Simulation summary

We ran r2SCAN on Pd6BiAs (space group R-3m) and found that its cell volume V (hexagonal axes, Z = 3) is 393.8 Å³.
When Zr2Co6B (space group Fm-3m) is calculated with r2SCAN, the unit-cell volume is 425.5 Å³ and the number of formula units Z is 4.
When SnRuF8 (space group P4/mmm) is calculated with r2SCAN, the unit cell volume is 130.5 Å³ and the number of atoms in the cell is 10.
When LiScNiGe (space group F-43m) is calculated with MACE-MPA-0+D3(BJ) (machine-learned potential), the cell volume V (Z = 4) is 211.8 Å³.
We ran r2SCAN on YUAs2 (space group Fd-3m) and found that its unit cell volume is 1610 Å³, its number of formula units Z is 16 and its volume per atom is 25.16 Å³.
We ran optB88-vdW on AuAlSSe (space group Pmm2) and found that its volume of the conventional unit cell is 88.55 Å³ and its number of atoms in the cell is 4.
We ran PBE on Ta3Mo5B7 (space group Pmm2) and found that its cell volume V (Z = 1) is 169.7 Å³ and its volume per atom is 11.31 Å³.
We ran MACE-MPA-0 (machine-learned potential) on In2PSb (space group P3m1) and found that its volume of the unit cell is 124.6 Å³ and its number of formula units Z is 1.